- RbKS5 (space group Cm): vdW-DF-C09 unit cell volume (14 atoms) 385.7 Å³